Simulation summary

Calculations on Ag2TaNbS4 (space group R3m) with r2SCAN yield a unit-cell volume (hexagonal axes) of 446.4 Å³, a number of formula units Z of 3 and a volume per atom of 18.60 Å³. Calculations on Os (space group P63/mmc) with PBE yield a unit-cell volume (2 atoms) of 28.56 Å³. Calculations on Hg-1212 (Hg-1212) with r2SCAN yield a unit-cell volume of 191.4 Å³, a number of atoms in the cell of 12 and a volume per atom of 15.95 Å³. Calculations on Sn2GeSi (space group I-42d) with HSEsol yield a unit-cell volume (16 atoms) of 434.6 Å³ and a volume per atom of 27.16 Å³. With PBE, we obtain for ZrOHCl (space group Pmm2) a unit-cell volume (4 atoms) of 57.29 Å³. With HSE06, we obtain for AgYIn₂I₆ (space group R3) a unit-cell volume (hexagonal axes) of 1305 Å³ and a number of formula units Z of 3. Calculations on SrOs₂O₆ (space group P6₃/mcm) with PBEsol+U yield a unit-cell volume of 249.5 Å³, a number of formula units Z of 2 and a volume per atom of 13.86 Å³. With HSE06, we obtain for La₃Si₆N₁₁ (space group P4bm) a unit-cell volume (40 atoms) of 501.6 Å³. With SevenNet-l3i5 (machine-learned potential), we obtain for Pr2TiCoO6 (space group Fm-3m) a unit-cell volume (Z = 4) of 484.3 Å³. With r2SCAN, we obtain for baddeleyite-type titanium dioxide a unit-cell volume of 116.0 Å³, a number of atoms in the cell of 12 and a volume per atom of 9.670 Å³. Calculations on PtRu₃Al₄ (space group P4/mmm) with r2SCAN yield a unit-cell volume (8 atoms) of 107.8 Å³ and a volume per atom of 13.48 Å³. With PBEsol, we obtain for Sr5CaCd4 (space group P4/mmm) a unit-cell volume of 343.1 Å³, a number of formula units Z of 1 and a volume per atom of 34.31 Å³.